Simulation summary

Ga2CuRh (Cmme, no. 67)
functional: r2SCAN
plasma frequency: 2.29 eV
Fermi-surface rms average of vF: 5.00 ×10⁵ m/s
electrical resistivity times electron MFP: 53.9 ×10⁻¹⁶ Ω m²
lowest plasma frequency ωp: 2.12 eV
maximum plasma energy ħω_p: 2.51 eV
ρ × λ (best axis): 38.8 ×10⁻¹⁶ Ω m²

Zn2MoTi5 (I4/mmm, no. 139)
functional: r2SCAN
plasma frequency: 3.30 eV
Fermi-surface rms average of vF: 2.80 ×10⁵ m/s
electrical resistivity times electron MFP: 13.5 ×10⁻¹⁶ Ω m²
lowest plasma frequency ωp: 2.31 eV
maximum plasma energy ħω_p: 3.70 eV
ρ × λ (best axis): 11.0 ×10⁻¹⁶ Ω m²

NiMn2Sb6 (P-31m, no. 162)
functional: r2SCAN
plasma frequency: 2.57 eV
Fermi-surface rms average of vF: 3.83 ×10⁵ m/s
electrical resistivity times electron MFP: 30.1 ×10⁻¹⁶ Ω m²
lowest plasma frequency ωp: 2.43 eV
maximum plasma energy ħω_p: 2.84 eV
ρ × λ (best axis): 24.4 ×10⁻¹⁶ Ω m²

ordered Zr0.2Ti0.8Fe (P4/mmm, no. 123)
functional: r2SCAN
plasma frequency: 4.92 eV
Fermi-surface rms average of vF: 4.50 ×10⁵ m/s
electrical resistivity times electron MFP: 10.1 ×10⁻¹⁶ Ω m²
lowest plasma frequency ωp: 3.90 eV
maximum plasma energy ħω_p: 5.35 eV
ρ × λ (best axis): 8.56 ×10⁻¹⁶ Ω m²

La2Pt4ZnAl3 (P-4m2)
functional: r2SCAN
plasma frequency: 4.28 eV
Fermi-surface rms average of vF: 4.28 ×10⁵ m/s
electrical resistivity times electron MFP: 12.7 ×10⁻¹⁶ Ω m²
lowest plasma frequency ωp: 2.73 eV
maximum plasma energy ħω_p: 4.87 eV
ρ × λ (best axis): 9.68 ×10⁻¹⁶ Ω m²

MoTa3S8 (Cm, no. 8)
functional: r2SCAN+rVV10
plasma frequency: 1.37 eV
Fermi-surface rms average of vF: 2.50 ×10⁵ m/s
electrical resistivity times electron MFP: 71.2 ×10⁻¹⁶ Ω m²
lowest plasma frequency ωp: 0.13 eV
maximum plasma energy ħω_p: 1.86 eV
ρ × λ (best axis): 39.3 ×10⁻¹⁶ Ω m²

AlGa2AgY (I-4m2, no. 119)
functional: r2SCAN
plasma frequency: 4.27 eV
Fermi-surface rms average of vF: 8.32 ×10⁵ m/s
electrical resistivity times electron MFP: 23.5 ×10⁻¹⁶ Ω m²
lowest plasma frequency ωp: 3.31 eV
maximum plasma energy ħω_p: 4.68 eV
ρ × λ (best axis): 20.8 ×10⁻¹⁶ Ω m²

Co16Nb6Si7 G phase
functional: r2SCAN
plasma frequency: 1.22 eV
Fermi-surface rms average of vF: 1.00 ×10⁵ m/s
electrical resistivity times electron MFP: 37.1 ×10⁻¹⁶ Ω m²

Ga9Co2Ba (P6/mmm, no. 191)
functional: r2SCAN
plasma frequency: 3.31 eV
Fermi-surface rms average of vF: 7.31 ×10⁵ m/s
electrical resistivity times electron MFP: 33.9 ×10⁻¹⁶ Ω m²
lowest plasma frequency ωp: 2.98 eV
maximum plasma energy ħω_p: 3.88 eV
ρ × λ (best axis): 25.0 ×10⁻¹⁶ Ω m²

Ir5ZrY4 (P4/mmm, no. 123)
functional: r2SCAN
plasma frequency: 3.89 eV
Fermi-surface rms average of vF: 5.23 ×10⁵ m/s
electrical resistivity times electron MFP: 19.4 ×10⁻¹⁶ Ω m²
lowest plasma frequency ωp: 2.82 eV
maximum plasma energy ħω_p: 5.42 eV
ρ × λ (best axis): 11.4 ×10⁻¹⁶ Ω m²

InLa5Te4 (I4/m, no. 87)
functional: r2SCAN+rVV10
plasma frequency: 2.91 eV
Fermi-surface rms average of vF: 5.03 ×10⁵ m/s
electrical resistivity times electron MFP: 30.1 ×10⁻¹⁶ Ω m²
lowest plasma frequency ωp: 2.73 eV
maximum plasma energy ħω_p: 3.24 eV
ρ × λ (best axis): 24.6 ×10⁻¹⁶ Ω m²

BaNi3P3 (Pm-3n)
functional: r2SCAN
plasma frequency: 3.92 eV
Fermi-surface rms average of vF: 3.92 ×10⁵ m/s
electrical resistivity times electron MFP: 14.1 ×10⁻¹⁶ Ω m²

La3Au2Ga4 (C2/m)
functional: r2SCAN
plasma frequency: 2.41 eV
Fermi-surface rms average of vF: 3.22 ×10⁵ m/s
electrical resistivity times electron MFP: 29.7 ×10⁻¹⁶ Ω m²
lowest plasma frequency ωp: 2.08 eV
maximum plasma energy ħω_p: 2.92 eV
ρ × λ (best axis): 19.8 ×10⁻¹⁶ Ω m²

GaZn2La4 (R-3m, no. 166)
functional: r2SCAN
plasma frequency: 2.53 eV
Fermi-surface rms average of vF: 2.93 ×10⁵ m/s
electrical resistivity times electron MFP: 24.3 ×10⁻¹⁶ Ω m²
lowest plasma frequency ωp: 2.36 eV
maximum plasma energy ħω_p: 2.61 eV
ρ × λ (best axis): 22.7 ×10⁻¹⁶ Ω m²

CaYAg6 (C2/m)
functional: r2SCAN
plasma frequency: 4.93 eV
Fermi-surface rms average of vF: 6.59 ×10⁵ m/s
electrical resistivity times electron MFP: 14.2 ×10⁻¹⁶ Ω m²
lowest plasma frequency ωp: 4.55 eV
maximum plasma energy ħω_p: 5.22 eV
ρ × λ (best axis): 13.0 ×10⁻¹⁶ Ω m²

Sr3Ba2Si7 (P-62m, no. 189)
functional: r2SCAN
plasma frequency: 2.28 eV
Fermi-surface rms average of vF: 4.83 ×10⁵ m/s
electrical resistivity times electron MFP: 47.3 ×10⁻¹⁶ Ω m²
lowest plasma frequency ωp: 0.79 eV
maximum plasma energy ħω_p: 3.79 eV
ρ × λ (best axis): 17.6 ×10⁻¹⁶ Ω m²

TlFe2SnO6 (P1)
functional: r2SCAN+U
plasma frequency: 0.49 eV
Fermi-surface rms average of vF: 1.67 ×10⁵ m/s
electrical resistivity times electron MFP: 600 ×10⁻¹⁶ Ω m²
lowest plasma frequency ωp: 0.46 eV
maximum plasma energy ħω_p: 0.52 eV
ρ × λ (best axis): 477 ×10⁻¹⁶ Ω m²

ordered MgGa0.5Al4.5 (P4/mmm, no. 123)
functional: r2SCAN
plasma frequency: 9.16 eV
Fermi-surface rms average of vF: 12.3 ×10⁵ m/s
electrical resistivity times electron MFP: 7.60 ×10⁻¹⁶ Ω m²
lowest plasma frequency ωp: 8.39 eV
maximum plasma energy ħω_p: 9.52 eV
ρ × λ (best axis): 7.09 ×10⁻¹⁶ Ω m²

VMn2Na2Se6 (C2/m, no. 12)
functional: r2SCAN
plasma frequency: 0.64 eV
Fermi-surface rms average of vF: 1.66 ×10⁵ m/s
electrical resistivity times electron MFP: 234 ×10⁻¹⁶ Ω m²
lowest plasma frequency ωp: 0.16 eV
maximum plasma energy ħω_p: 0.87 eV
ρ × λ (best axis): 137 ×10⁻¹⁶ Ω m²

Al3Ni3Zr2Sc (Amm2, no. 38)
functional: r2SCAN
plasma frequency: 3.46 eV
Fermi-surface rms average of vF: 3.91 ×10⁵ m/s
electrical resistivity times electron MFP: 16.9 ×10⁻¹⁶ Ω m²
lowest plasma frequency ωp: 2.17 eV
maximum plasma energy ħω_p: 5.13 eV
ρ × λ (best axis): 8.38 ×10⁻¹⁶ Ω m²

Rh3Ni (Pmmm, no. 47)
functional: r2SCAN
plasma frequency: 6.65 eV
Fermi-surface rms average of vF: 3.94 ×10⁵ m/s
electrical resistivity times electron MFP: 4.98 ×10⁻¹⁶ Ω m²
lowest plasma frequency ωp: 6.09 eV
maximum plasma energy ħω_p: 7.32 eV
ρ × λ (best axis): 4.33 ×10⁻¹⁶ Ω m²

IrCo2MgC (P4/mmm, no. 123)
functional: r2SCAN
plasma frequency: 3.15 eV
Fermi-surface rms average of vF: 4.01 ×10⁵ m/s
electrical resistivity times electron MFP: 20.3 ×10⁻¹⁶ Ω m²

Ba5Bi2P (C2/c)
functional: r2SCAN+rVV10
plasma frequency: 0.38 eV
Fermi-surface rms average of vF: 1.94 ×10⁵ m/s
electrical resistivity times electron MFP: 971 ×10⁻¹⁶ Ω m²
lowest plasma frequency ωp: 0.30 eV
maximum plasma energy ħω_p: 0.43 eV
ρ × λ (best axis): 811 ×10⁻¹⁶ Ω m²

Rh3DyB2 (P6/mmm, no. 191)
functional: r2SCAN
plasma frequency: 4.79 eV
Fermi-surface rms average of vF: 5.65 ×10⁵ m/s
electrical resistivity times electron MFP: 12.9 ×10⁻¹⁶ Ω m²
lowest plasma frequency ωp: 2.96 eV
maximum plasma energy ħω_p: 7.17 eV
ρ × λ (best axis): 6.16 ×10⁻¹⁶ Ω m²

InPt7Ca2P3 (I-4m2, no. 119)
functional: r2SCAN
plasma frequency: 2.52 eV
Fermi-surface rms average of vF: 3.69 ×10⁵ m/s
electrical resistivity times electron MFP: 30.1 ×10⁻¹⁶ Ω m²
lowest plasma frequency ωp: 1.04 eV
maximum plasma energy ħω_p: 3.00 eV
ρ × λ (best axis): 21.4 ×10⁻¹⁶ Ω m²

PtPd2CuO6 (Cmmm, no. 65)
functional: r2SCAN+U
plasma frequency: 1.72 eV
Fermi-surface rms average of vF: 2.88 ×10⁵ m/s
electrical resistivity times electron MFP: 51.1 ×10⁻¹⁶ Ω m²
lowest plasma frequency ωp: 0.69 eV
maximum plasma energy ħω_p: 2.60 eV
ρ × λ (best axis): 24.5 ×10⁻¹⁶ Ω m²

AlZnYCa (F-43m, no. 216)
functional: r2SCAN
plasma frequency: 3.98 eV
Fermi-surface rms average of vF: 5.95 ×10⁵ m/s
electrical resistivity times electron MFP: 19.7 ×10⁻¹⁶ Ω m²

Ga3Pd5 (Cmmm, no. 65)
functional: r2SCAN
plasma frequency: 4.74 eV
Fermi-surface rms average of vF: 6.16 ×10⁵ m/s
electrical resistivity times electron MFP: 14.7 ×10⁻¹⁶ Ω m²
lowest plasma frequency ωp: 4.46 eV
maximum plasma energy ħω_p: 5.07 eV
ρ × λ (best axis): 12.9 ×10⁻¹⁶ Ω m²

Ga2AgYb (Pnma, no. 62)
functional: r2SCAN
plasma frequency: 3.03 eV
Fermi-surface rms average of vF: 3.29 ×10⁵ m/s
electrical resistivity times electron MFP: 19.0 ×10⁻¹⁶ Ω m²
lowest plasma frequency ωp: 2.29 eV
maximum plasma energy ħω_p: 3.94 eV
ρ × λ (best axis): 11.1 ×10⁻¹⁶ Ω m²

Ag2NdGe2 (I4/mmm, no. 139)
functional: r2SCAN
plasma frequency: 4.32 eV
Fermi-surface rms average of vF: 8.42 ×10⁵ m/s
electrical resistivity times electron MFP: 22.9 ×10⁻¹⁶ Ω m²
lowest plasma frequency ωp: 3.84 eV
maximum plasma energy ħω_p: 4.55 eV
ρ × λ (best axis): 22.2 ×10⁻¹⁶ Ω m²

B2 ZnSm
functional: r2SCAN
plasma frequency: 4.11 eV
Fermi-surface rms average of vF: 3.71 ×10⁵ m/s
electrical resistivity times electron MFP: 12.8 ×10⁻¹⁶ Ω m²
spin polarisation of the current: -6 %

TaNbRh2 (P4/mmm)
functional: r2SCAN
plasma frequency: 7.41 eV
Fermi-surface rms average of vF: 6.63 ×10⁵ m/s
electrical resistivity times electron MFP: 6.21 ×10⁻¹⁶ Ω m²
lowest plasma frequency ωp: 7.28 eV
maximum plasma energy ħω_p: 7.67 eV
ρ × λ (best axis): 5.91 ×10⁻¹⁶ Ω m²